First-principles data

La2CuAg (Pmc21) was studied in r2SCAN, where its permittivity at 633 nm (ε1) equals -8.8 and its permittivity at 633 nm (ε2) equals 13.
CuV2Te4 (C2/m) was studied in r2SCAN, where its formation energy equals -0.40 eV/atom.
Within r2SCAN, CuTaO3 (C2/m) is found to have a mean surface energy of the equilibrium shape of 0.72 J/m², a share of the equilibrium shape on its main form of face of 36 %, a flatness of the equilibrium shape of 1.19, an elongation of the equilibrium shape of 1.02, a sphericity of the equilibrium shape of 0.92 and a formation energy of a 5 nm particle of -2.185 eV per atom.
Sr2FeRhO6 (R-3) was studied in r2SCAN+U, where its mean phonon frequency equals 301 cm-1, its Debye temperature of the mean phonon frequency equals 578 K, its widest phonon gap equals 81 cm-1, its zero point energy equals 56.1 meV/atom and its isochoric specific heat at 298 K equals 0.475 J/(g K).
Within r2SCAN+rVV10, LiLuP2S6 (C2/c) is found to have a volume of 22.4 Å³/atom.
Within r2SCAN, MgZr12Al3 (P4/mmm) is found to have a formation energy of -0.22 eV/atom.
Zr2Pd2GaSb (I-42d) was studied in r2SCAN, where its hole mass (in the ab plane) equals 0.99 m_e and its hole mass (along c) equals 1.1 m_e.
WZr on top of amorphous SiO2 was studied in r2SCAN with HSE06 band edges (remark: a learned potential made the glass; doubtful), where its hole barrier equals 5.509 eV.
Within r2SCAN+SOC, Fe3Pt (I4/mmm) is found to have a spin magnetisation of 2.06 T. Experiment gives Fe3Pt (Cu3Au (L1_2) type, ordered, Pm-3m) a saturation moment per atom of 2.2 μB (extrapolated to 0 K, magnetization).
Within r2SCAN+rVV10, the 121Sb Mössbauer spectrum of SbTeSe (C2/m) is found to have an isomer shift against InSb (Sb) of -4.72 mm/s, a quadrupole coupling (Sb) of 6.83 mm/s, a field gradient Vzz (Sb) of -15.6 ×10²¹ V/m² and a field gradient's asymmetry (Sb) of 0.16.
NiSb(PO4)2 (P21/m) was studied in r2SCAN+U, where its energy above hull equals 118 meV/atom, its density equals 4.28 g/cm³ and its formation energy with spin-orbit coupling equals -1.968 eV/atom.
I4/mcm Ni2B(110) on a Fd-3m PrMg2(111) substrate was studied in r2SCAN+rVV10, where its work of separation equals 3.62 J/m², its shortest distance across equals 2.52 Å and its contact potential equals 1.56 eV.
Li4CrTaO6 (C2) was studied in r2SCAN+U, where its energy above hull equals 11 meV/atom, its density equals 5.45 g/cm³ and its formation energy with spin-orbit coupling equals -2.648 eV/atom.
In on Cd's site in MgCdTe2 (P-4m2) was studied in r2SCAN+rVV10 with HSE06 band edges, where its unpaired electrons (charge +1) equals 0.00, its unpaired electrons (charge 0) equals 1 and its unpaired electrons (charge -1) equals 0.00.
Within r2SCAN with HSE06 band edges, an interstitial Li atom (Li_i) in moganite (SiO2) (remark: further charges may be stable) is found to have an emission width at 300 K (hole capture at charge 0) of 1.15 eV.
TaAsS (P21/c) was studied in SevenNet-0 (machine-learned potential) (remark: doubtful: it relaxed to a cell whose proportions differ from the given one's by over 8%), where its shear modulus (Hill average) equals 22.53 GPa, its Young's modulus (Hill average) equals 63.25 GPa, its Poisson's ratio (Hill average) equals 0.403, its longitudinal speed of sound in a polycrystal equals 3.940 km/s, its transverse speed of sound in a polycrystal equals 1.585 km/s and its elastic Debye temperature equals 204.8 K.
TaZnGaAl (I-4m2) was studied in r2SCAN, where its bulk modulus equals 138 GPa.
Zr4CoAg (P4/mmm) was studied in r2SCAN, where its volume equals 20.0 Å³/atom.
bct Sn (I4/mmm) was studied in r2SCAN+rVV10, where its density equals 7.33 g/cm³, its energy above competing phases equals 176 meV/atom, its cohesive energy equals 3.24 eV/atom and its states at Fermi level equals 0.50 per eV per atom. Measurements on Sn (I41/amd) find a cohesive energy of 303 kJ/mol (atomisation enthalpy). Measurements on Sn (β (white), I41/amd) find a density of 7.31 g/cm³ (293 K).
Within HSE06+D3(BJ), N2S3O2 (C2/c) (at a pressure of 8 GPa) is found to have a lowest optical phonon at the zone centre (negative if imaginary) of 65.79 cm⁻¹.
SiGe(001) contacted by YIn was studied in r2SCAN, where its interface energy equals -0.28 J/m².
cubic antiperovskite Sr3BiN was studied in r2SCAN+SOC (remark: The undoped crystal's own electrons and holes change the coefficient by 10 μV/K or more up to 10¹⁸ per cm³ at 600 K and up to 10¹⁹ at 900 K, and the second set's often at heavier doping and lower temperature too. Those values hang on the gap, and on giving electrons and holes the same relaxation time. r2SCAN usually makes a gap too narrow. HSE06 gives these bands a gap of 0.58 eV), where its undoped Seebeck coefficient (300 K) equals 126 μV/K, its undoped Seebeck coefficient (600 K) equals 41 μV/K and its undoped Seebeck coefficient (900 K) equals 0 μV/K.
TaRu3Ga2 (P4/mmm) was studied in r2SCAN, where its mean Bader basin volume (Ta) equals 12.2 Å³, its mean Bader basin volume (Ru) equals 16.9 Å³ and its mean Bader basin volume (Ga) equals 11.4 Å³.
Within r2SCAN+rVV10, C13H12Cl2N4OPb (P-1) is found to have a bulk modulus of 20 GPa.
NbPt2 on Si(110) was studied in r2SCAN with HSE06 band edges (remark: this method failed its lab check), where its electron barrier equals 0.66 eV and its hole barrier equals 0.46 eV.
Within r2SCAN+rVV10, MnGeSe3 (P21/m) is found to have a plasma frequency of 2.13 eV, a rms Fermi velocity of 3.03 ×10⁵ m/s, a resistivity times mean free path of 36.5 ×10⁻¹⁶ Ω m², a lowest plasma frequency of 1.63 eV, a highest plasma frequency of 2.42 eV and a resistivity times mean free path along best axis of 30.4 ×10⁻¹⁶ Ω m².
Within r2SCAN, Sc3CoNi2 (P4/mmm) is found to have a colour CIELAB (L*) of 68, a colour CIELAB (a*) of 2, a colour CIELAB (b*) of -3 and a colour CIELAB (C*) of 3.
Within r2SCAN, BiCrS2 (P2/c) is found to have a quadrupole coupling size (Cr) of 4.08 MHz, a highest NQR line (Cr) of 2.04 MHz, a field gradient Vzz (S) of 4.11 ×10²¹ V/m², a field gradient's asymmetry (S) of 0.07, a quadrupole coupling size (S) of 6.89 MHz and a highest NQR line (S) of 3.45 MHz.
Within HSE06, BaHfGe2O7 (C2) is found to have a calculated least direct gap of 5.56 eV, a calculated band gap with spin-orbit coupling of 5.49 eV and a calculated least direct gap with spin-orbit coupling of 5.56 eV.
AgV2O6H (C2/c) was studied in r2SCAN, where its mean Bader charge (Ag) equals 0.81 e, its mean Bader charge (V) equals 2.29 e, its mean Bader charge (O) equals -1.01 e and its mean Bader charge (H) equals 0.67 e.
Within PBEsol, Nb10SnPb (C2/m) (-2.25% uniaxial strain parallel to [100]) is found to have a density of states within about 0.4 eV of the Fermi level of 0.836 states/eV per atom, an energy relative to the unstrained cell of 3.898 meV/atom and a uniaxial stress, positive in tension of -3.088 GPa.
InNbO4 (P2/c) was studied in r2SCAN, where its depth of the self-trapped electron's level equals 0.78 eV, its electron self-trapping energy equals 0.21 eV and its self-trapping energy of an electron on a metal or metalloid equals 0.21 eV.